Simulation summary

Ce11BiO24 (space group P-3m1) by r2SCAN (remark: the magnetic order is undecided) => net magnetic moment 0.99 μB per formula unit
platinum monoboride (PtB) (space group P6_3/mmc) by r2SCAN => net magnetic moment 0.00 μB per formula unit
Ag1 Fe3 Ru3 (space group C2/m) by r2SCAN (remark: the magnetic order is undecided) => net magnetic moment 8.29 μB per formula unit
Li2 Mn1 Sn1 (space group Fm-3m) by PBE (remark: other calculations of this phase find no net moment) => net magnetic moment 4.32 μB per formula unit